First-principles data

With PBEsol, we obtain for Sr2ScO3Cl (P4/nmm) a volume of the conventional unit cell of 230.8 Å³, a number of atoms in the cell of 14 and a volume per atom of 16.49 Å³.
With r2SCAN, we obtain for Ca2 Li3 Se6 Ta1 (C2/m, no. 12) a volume of the conventional unit cell (24 atoms) of 538.1 Å³.
Calculations on O6 Se2 Ti1 (P21, no. 4) with PBEsol yield a volume of the conventional unit cell of 251.8 Å³ and a number of atoms in the cell of 18.
Calculations on Ga8 Ru1 U2 (P4/mmm, no. 123) with PET-OMat-S (machine-learned potential) (remark: not the ground state) yield a volume of the conventional unit cell (Z = 1) of 206.3 Å³ and a volume per atom of 18.76 Å³.
Calculations on body-centered cubic Pd with revPBE yield a volume of the conventional unit cell of 31.43 Å³ and a number of atoms in the cell of 2.
With r2SCAN, we obtain for Al1 N3 Ti2 (Immm, no. 71) a volume of the conventional unit cell (12 atoms) of 109.6 Å³ and a volume per atom of 9.130 Å³.
Calculations on Al1 N2 Sc1 (P3m1, no. 156) with r2SCAN yield a volume of the conventional unit cell of 99.07 Å³ and a number of formula units Z of 2.
Calculations on Ga1 Hf1 Zn1 (Imma, no. 74) with r2SCAN yield a volume of the conventional unit cell of 195.0 Å³ and a number of formula units Z of 4.
Calculations on MgZn2Hg2Se2Te3 (P1) with PBEsol yield a volume of the conventional unit cell (20 atoms) of 582.9 Å³.
With PBEsol, we obtain for ordered Al0.5Ga1.5O3 (R3, no. 146) a volume of the conventional unit cell (hexagonal axes, 30 atoms) of 282.3 Å³ and a volume per atom of 9.410 Å³.
With PET-OMat-S (machine-learned potential), we obtain for S1 Sn1 Te1 (Imma, no. 74) a volume of the conventional unit cell (Z = 8) of 702.6 Å³.
With r2SCAN, we obtain for Cl5 Cu1 K4 (C2/m, no. 12) a volume of the conventional unit cell (Z = 8) of 2475 Å³.